Calculated properties

rhombohedral Li₃BaCrN₃ (space group R3̄, rhombohedral)
functional: r2SCAN
electron density of states mass: 5.3 m_e
effective density of conduction states at 300 K: 3.1e+20 per cm³
distance to the next conduction band of its spin: 0.04 eV
hole mass: 2.6 m_e
hole density of states mass: 2.6 m_e
effective density of valence states at 300 K: 1.1e+20 per cm³